{"formula": "Ba(ClO3)2·H2O", "sg": "C2/c", "observed": "density = 3.179 g/cm³ (monoclinic, 298 K)", "xc": "DFT-r2SCAN", "energy above hull [meV/atom]": 97, "cohesive energy [eV/atom]": 3.35, "density [g/cm³]": 3.25}
{"formula": "C₆Al₂Cl₁₀N₂S₄", "sg": "P-1", "case": "+2% strain along [001], no Poisson relaxation", "xc": "rVV10", "energy relative to the unstrained cell [meV/atom]": 0.626, "uniaxial stress, positive in tension [GPa]": 0.457}